Calculated properties

When orthorhombic VNiPd [Pmmm] is calculated with DFT-r2SCAN, the Ni-site V_zz is 2.98 ×10²¹ V/m², the Ni quadrupolar asymmetry parameter η_Q is 0.84, the magnitude of C_Q(Ni) is 11.7 MHz, the frequency of the uppermost Ni NQR line is 6.50 MHz, the Pd-site V_zz is -4.31 ×10²¹ V/m² and the Pd quadrupolar asymmetry parameter η_Q is 0.84.
When Cs2Ce2NpS6 [C2/m] is calculated with r2SCAN+rVV10, the Cs-site V_zz is -11.6 ×10²¹ V/m², the Cs quadrupolar asymmetry parameter η_Q is 0.10, the magnitude of C_Q(Cs) is 0.964 MHz and the frequency of the uppermost Cs NQR line is 0.206 MHz.